DFT (PBEsol) run on ZnHfN2 (P3m1, #156) finished: volume of the conventional unit cell = 47.66 Å³, number of atoms in the cell = 4
r2SCAN meta-GGA run on YAl3O6 (C2/m, #12) finished: volume of the conventional unit cell (20 atoms) = 227.0 Å³
MEAM (force field) run on Co3Pt5 (P4/mmm, #123) finished: volume of the conventional unit cell (Z = 1) = 111.2 Å³
DFT-LDA run on WReS2Te2 (P-6m2) finished: volume of the conventional unit cell (6 atoms) = 119.1 Å³
r2SCAN meta-GGA run on Sr3La2As4 (P41212, #92) finished: volume of the conventional unit cell (36 atoms) = 1071 Å³
GFN1-xTB (tight binding) run on SnGeSi (P-3m1) finished: volume of the conventional unit cell = 156.0 Å³, number of formula units Z = 2
r2SCAN meta-GGA run on CdBeSi2N4 (I-4) finished: volume of the conventional unit cell = 161.6 Å³, number of formula units Z = 2
r²SCAN+rVV10 run on Si3Cl4F4 (Cc, #9) finished: volume of the conventional unit cell = 972.0 Å³, number of atoms in the cell = 44, volume per atom = 22.09 Å³
r2SCAN meta-GGA run on TaTiCo6 (Pmm2, #25) (remark: doubtful) finished: volume of the conventional unit cell (Z = 1) = 96.54 Å³, volume per atom = 12.07 Å³
PET-MAD-S 1.6 (machine-learned potential) run on LuIn3 (Pm-3m, #221) finished: volume of the conventional unit cell (4 atoms) = 93.79 Å³
r2SCAN meta-GGA run on Ti2NbWCo2 (I4/mmm) finished: volume of the conventional unit cell = 344.4 Å³, number of atoms in the cell = 24, volume per atom = 14.35 Å³
r²SCAN+rVV10 run on C7H8Se (P21, #4) finished: volume of the conventional unit cell = 336.8 Å³, number of formula units Z = 2
HISS run on K2TaAlO6 (Fm-3m, #225) finished: volume of the conventional unit cell (40 atoms) = 469.4 Å³
PET-OMAD-S (machine-learned potential) run on AgIn (P-1) finished: volume of the conventional unit cell = 81.33 Å³, number of formula units Z = 2
DFT (PBEsol) run on NdRh2Ge2 (I4/mmm, #139) finished: volume of the conventional unit cell (10 atoms) = 177.2 Å³
DFT (PBEsol) run on Ge3SiO8 (Immm, #71) finished: volume of the conventional unit cell = 216.5 Å³, number of formula units Z = 2
DFT (PBEsol) run on Pt4Au3Ag2Sn3 (P-3m1) finished: volume of the conventional unit cell = 208.8 Å³, number of atoms in the cell = 12
r2SCAN meta-GGA run on In4GaBi (P4/mmm, #123) finished: volume of the conventional unit cell (Z = 1) = 157.0 Å³
r²SCAN+D3(BJ) run on BiSbS4 (P-1, #2) finished: volume of the conventional unit cell = 286.7 Å³, number of atoms in the cell = 12
r2SCAN meta-GGA run on YWN3 (C2/m, #12) finished: volume of the conventional unit cell = 288.2 Å³, number of formula units Z = 4
r2SCAN meta-GGA run on Ni3Au3Ag2 (Fmm2, #42) (remark: doubtful) finished: volume of the conventional unit cell = 479.2 Å³, number of formula units Z = 4
revPBE run on Na2Zn3(SeO3)4 (C2/c, #15) finished: volume of the conventional unit cell (Z = 4) = 1387 Å³
HSE06 hybrid DFT run on ordered LaP0.8As0.2 (Immm, #71) finished: volume of the conventional unit cell (20 atoms) = 560.2 Å³, volume per atom = 28.01 Å³
r²SCAN+U run on Na2Ce2Cl7 (Imm2) finished: volume of the conventional unit cell (22 atoms) = 547.6 Å³
DFT (PBEsol) run on MgBePbGeAs4 (C2) finished: volume of the conventional unit cell = 1146 Å³, number of formula units Z = 6
r²SCAN+rVV10 run on Be2Al2S5 (C2/c, #15) finished: volume of the conventional unit cell = 583.2 Å³, number of formula units Z = 4
GFN1-xTB (tight binding) run on AlB7N8 (Imm2) (remark: doubtful: it relaxed to a cell whose proportions differ from the given one's by over 8%) finished: volume of the conventional unit cell = 345.7 Å³, number of atoms in the cell = 32
r2SCAN meta-GGA run on Lu3O4 (C2/m) finished: volume of the conventional unit cell = 389.8 Å³, number of formula units Z = 4
r2SCAN meta-GGA run on Ti3WAl2 (P-3m1, #164) finished: volume of the conventional unit cell (6 atoms) = 95.60 Å³
r2SCAN meta-GGA run on Al9P (Cmcm, #63) finished: volume of the conventional unit cell = 650.0 Å³, number of formula units Z = 4
r2SCAN meta-GGA run on MgCoNi (Cmcm, #63) finished: volume of the conventional unit cell (Z = 8) = 313.7 Å³, volume per atom = 13.07 Å³
rev-vdW-DF2 run on TaMo2Se6 (Cm, #8) finished: volume of the conventional unit cell (Z = 2) = 374.0 Å³